Ni2Al3 (I4/mmm) / MEAM (force field) (remark: doubtful: it relaxed to a cell whose proportions differ from the given one's by over 8%) / volume of the conventional unit cell (Z = 2): 127.9 Å³
tetragonal Fe<sub>3</sub>Co<sub>4</sub> (No. 139) / GGA-PBEsol / volume of the conventional unit cell: 152.4 Å³ / number of atoms in the cell: 14